magnesium titanium fluoride MgTiF6 [Fm-3m]
functional: r²SCAN
volume of the conventional unit cell: 452.4 Å³
number of atoms in the cell: 32

scandium silver antimonide Sc2Ag3Sb3 [P4mm]
functional: r²SCAN+rVV10
volume of the conventional unit cell (Z = 10): 1810 Å³

C1 S1 Sn2 [P63/mmc]
functional: r²SCAN
volume of the conventional unit cell: 144.7 Å³
number of formula units Z: 2

PbNiF4 [P21/c]
functional: r²SCAN
volume of the conventional unit cell (24 atoms): 327.1 Å³
volume per atom: 13.63 Å³

D019 Mg3Cd
functional: SCAN
volume of the conventional unit cell: 167.8 Å³
number of formula units Z: 2
volume per atom: 20.97 Å³

face-centered cubic Au
functional: SevenNet-l3i5 (machine-learned potential)
volume of the conventional unit cell (4 atoms): 72.52 Å³

magnesium zinc oxide MgZn2O3 [I-4m2]
functional: MS1
volume of the conventional unit cell: 144.5 Å³
number of atoms in the cell: 12

copper scandium bromide CuScBr4 [C2/m]
functional: PBE+D3(BJ)
volume of the conventional unit cell (Z = 2): 312.3 Å³
volume per atom: 26.03 Å³

WCo7 intermetallic [Fm-3m]
functional: GGA-PBEsol
volume of the conventional unit cell (Z = 4): 347.7 Å³
volume per atom: 10.87 Å³

calcium zinc telluride Ca2ZnTe3 [P-3m1]
functional: PET-MAD-S 1.6 (machine-learned potential)
volume of the conventional unit cell: 176.7 Å³
number of formula units Z: 1

titanium nickel boride Ti3NiB2 [Amm2]
functional: r²SCAN
volume of the conventional unit cell (12 atoms): 138.2 Å³

8H-SiC
functional: CHGNet 0.3.0 (machine-learned potential)
volume of the conventional unit cell (Z = 8): 167.9 Å³

behierite (TaBO4)
functional: HSE
volume of the conventional unit cell (Z = 4): 211.2 Å³

thallium nickel antimonide TlNiSb2 [P-4m2]
functional: SevenNet-l3i5 (machine-learned potential)
volume of the conventional unit cell: 116.3 Å³
number of formula units Z: 1
volume per atom: 29.08 Å³

NdAsO4 [P21/c]
functional: r²SCAN+rVV10
volume of the conventional unit cell: 315.6 Å³
number of atoms in the cell: 24

ZnGe3C2 [P3m1]
functional: GGA-PBEsol
volume of the conventional unit cell: 91.34 Å³
number of formula units Z: 1

Pd5Zn [C2/m]
functional: MACE-MPA-0 (machine-learned potential)
volume of the conventional unit cell (12 atoms): 182.6 Å³

rhodium telluride RhTe2 [Pnnm]
functional: GGA-PBEsol
volume of the conventional unit cell (Z = 2): 142.2 Å³

Mg5GaSn [P4/mmm]
functional: r²SCAN
volume of the conventional unit cell: 154.2 Å³
number of atoms in the cell: 7

C1 Mo1 N1 Nb1 [P3m1]
functional: r²SCAN
volume of the conventional unit cell: 86.14 Å³
number of formula units Z: 2

La3Tl intermetallic [Pm-3m]
functional: GGA-PBEsol
volume of the conventional unit cell (Z = 1): 122.8 Å³

AuBi4 intermetallic [Ccce]
functional: PET-OMAD-S (machine-learned potential)
volume of the conventional unit cell (20 atoms): 578.0 Å³

strontium tantalum copper arsenide SrTaCu2As3 [R3m]
functional: r²SCAN
volume of the conventional unit cell (hexagonal axes, 21 atoms): 411.4 Å³
volume per atom: 19.59 Å³

scandium hafnium oxide Sc3HfO6 [P21/m]
functional: GGA-PBEsol
volume of the conventional unit cell (20 atoms): 216.5 Å³